Simulation summary

Task: estimate the vdW-DF2 result for MgTl2ZnF6 [Fm-3m, #225].
Answer: unit-cell volume (40 atoms) 598.6 Å³

Task: estimate the rVV10 result for PbAt2 [Cmc21, #36].
Answer: unit cell volume 542.2 Å³ and number of formula units Z 4

Q: What does optB86b-vdW give for As4Se3S3 [P31m, #157]?
A: The unit cell volume is 256.1 Å³ and the number of formula units Z is 1.

Task: estimate the r2SCAN+rVV10 result for Na2CrO4 [Cmcm].
Answer: volume of the unit cell (Z = 4) 371.0 Å³

Q: What does rev-vdW-DF2 give for CuSnO2 [P4mm, #99]?
A: The unit-cell volume is 63.62 Å³, the number of formula units Z is 1 and the volume per atom is 15.91 Å³.

Q: What does BLYP give for yellow InCl (remark: it relaxed far from the starting structure)?
A: The volume of the unit cell is 2481 Å³ and the number of formula units Z is 32.

Q: What does r2SCAN give for Th2AsON [Pmmn, #59]?
A: The unit cell volume is 393.4 Å³, the number of formula units Z is 4 and the volume per atom is 19.67 Å³.

Task: estimate the r2SCAN result for In4SiO8 [C2/m, #12].
Answer: cell volume V (Z = 2) 338.3 Å³

Task: estimate the EAM (force field) result for CoFe [Cmmm].
Answer: unit cell volume (Z = 2) 45.41 Å³ and volume per atom 11.35 Å³

Task: estimate the r2SCAN result for Pb2Sc4TiO12 [P-1].
Answer: volume of the unit cell (19 atoms) 224.2 Å³ and volume per atom 11.80 Å³

Q: What does r2SCAN give for Pr4Ru3Rh12Hg9B8 [P-62m, #189]?
A: The volume of the unit cell is 587.2 Å³ and the number of formula units Z is 1.

Task: estimate the HSE06 result for P4Se3O4 [Amm2] (remark: doubtful: it relaxed to a cell whose proportions differ from the given one's by over 8%).
Answer: conventional cell volume (22 atoms) 508.7 Å³

Q: What does PBEsol give for BaAgSeF [P4/nmm, #129]?
A: The unit cell volume is 171.8 Å³ and the number of formula units Z is 2.

Task: estimate the SevenNet-0 (machine-learned potential) result for Ca2MgNi4Ga3 [P-4m2, #115].
Answer: volume of the conventional unit cell 171.9 Å³ and number of formula units Z 1

Q: What does MACE-MPA-0 (machine-learned potential) give for Nb2PtNiSi2 [P21/m, #11]?
A: The unit cell volume (12 atoms) is 173.5 Å³.

Q: What does r2SCAN+rVV10 give for C10H12MnO4P [P-1]?
A: The volume of the conventional unit cell (Z = 2) is 546.6 Å³.